First-principles data

- monoclinic InGaZnO<sub>4</sub> (indium gallium zinc oxide) in #10, aluminum atom occupying a gallium lattice site adjacent to an indium monovacancy (Al<sub>Ga</sub>–V<sub>In</sub>), ordered alloy phase: HSE (remark: the host may rearrange around Al_Ga–v_In(0); Al_Ga–v_In can rearrange into a lower defect) metastable (0/-1) acceptor level above the valence band 1.53 eV, metastable (0/-1) acceptor level below the conduction band 1.45 eV
- HfZrO<sub>4</sub> (hafnium zirconium oxide) in #7, aluminum atom occupying a hafnium lattice site adjacent to a gallium atom occupying a hafnium lattice site (Al<sub>Hf</sub>–Ga<sub>Hf</sub>), ordered alloy phase: r²SCAN (remark: some electrons of Al_Hf–Ga_Hf(-4) may be the host's own; Al_Hf–Ga_Hf(-4) may not be converged) metastable (-3/-4) transition level above the valence band 4.12 eV